Task: estimate the r2SCAN+U+rVV10 result for NaTlCo2Cl6 (C2/c).
Answer: unit-cell volume (Z = 4) 1081 Å³

Task: estimate the GGA-PBEsol result for SrAl2HfO6 (I-42m).
Answer: volume of the conventional unit cell 201.2 Å³ and number of atoms in the cell 20